With HSE06, we obtain for Cu2ZnGeS4 [Fmm2] a volume of the unit cell of 601.8 Å³ and a number of atoms in the cell of 32.